{"compound": "cubic SiC", "space_group": "F4̄3m", "system": "Li hopping between interstitial positions, 3C, q=+1", "method": "DFT-r2SCAN", "migration barrier (in all three dimensions) [eV]": 2.03}
{"compound": "Al₂O₃", "system": "F hopping between interstitial positions, corundum, q=-1", "method": "CCSD(T) embedded in RPA+", "remark": "this method missed its lab check", "migration barrier (in all three dimensions) [eV]": 2.47}
{"compound": "MgO", "system": "Br hopping between interstitial positions, q=+1", "method": "DFT-HSE06", "remark": "The lowest form's or the saddle's largest moves, in the smaller cell and then in HSE06, add up to over 0.8 Å, so HSE06's value is less sure", "migration barrier (in all three dimensions) [eV]": 2.28}
{"compound": "monoclinic Ga₂O₃", "space_group": "C2/m", "system": "Sn hopping between interstitial positions, β-phase, q=+2", "method": "DFT-r2SCAN", "migration barrier (along [0 1 0]) [eV]": 1.14, "upper bound on the migration barrier (within the (0 0 1) plane) [eV]": 2.13, "upper bound on the migration barrier (in all three dimensions) [eV]": 2.15}